## monoclinic ZrPo$_3$ in P2$_1$/m
r2SCAN+rVV10 results
net spin moment: 0.0 Bohr magnetons per atom

## L12 PdCu$_3$, (1 1 1) slab, PdCu$_3$ termination above PdCu$_3$
r2SCAN results
mean tensile surface stress (τ$_{11}$ + τ$_{22}$)/2: 1.7 N/m

## monoclinic Au$_2$AgCu$_2$In$_2$ in C2/m
r2SCAN results
mass density: 11.88 g/cm3
mean NN distance: 2.676 Å
a: 9.065 Å
b lattice parameter: 4.221 Å
c lattice constant: 6.360 Å
angle β between the conventional lattice vectors a and c: 99.59 degrees

## tetragonal SrIr$_2$Sn$_2$ in I4/mmm, 193Ir Mössbauer effect
r2SCAN results
Ir Mössbauer isomer shift with respect to iridium metal: -1.09 mm/s

## orthorhombic Ga$_5$As$_3$S$_3$ in Pmm2, Ga vacancy defect, 1a site at x = 0, y = 0, z = 0, growth conditions giving the lowest defect formation energy
r2SCAN with HSE06 band edges results
energy of formation for net charge +1 with the electron chemical potential at the VBM: 1.90 eV
energy of formation for net charge 0 with the electron chemical potential at the VBM: 2.81 eV
energy of formation for net charge -2 with the electron chemical potential at the VBM: 3.54 eV
energy of formation for net charge -3 with the electron chemical potential at the VBM: 4.70 eV

## Ru(0001) on B-ended ZrB2(0001) (aluminium diboride structure)
r2SCAN+rVV10 results
work of separation (WoS): 5.49 J/m²
interfacial work of adhesion (bounded above by 2γ of the metal): 5.49 J/m²
angle of contact: 46 degrees
interface distance d$_{int}$: 1.81 Å

## La₃CeCu₂O₈ (lanthanum cerium copper oxide) in #99
r2SCAN+U results
partial DOS of La 5d states at E$_F$ per eV and La atom: 0.004
partial DOS of La 4f states at E$_F$ per eV and La atom: 0.002
partial DOS of Ce 5d states at E$_F$ per eV and Ce atom: 0.008
partial DOS of Ce 4f states at E$_F$ per eV and Ce atom: 2.34
partial DOS of Cu 3d states at E$_F$ per eV and Cu atom: 0.31
partial DOS of O 2p states at E$_F$ per eV and O atom: 0.061

## Hf4Ta2C3As3 in C2/c
r2SCAN results
partial DOS of Hf 5d states at E$_F$ per eV and Hf atom: 0.33
partial DOS of Ta 5d states at E$_F$ per eV and Ta atom: 0.45
partial DOS of C 2p states at E$_F$ per eV and C atom: 0.062
partial DOS of As 4s states at E$_F$ per eV and As atom: 0.011
partial DOS of As 4p states at E$_F$ per eV and As atom: 0.14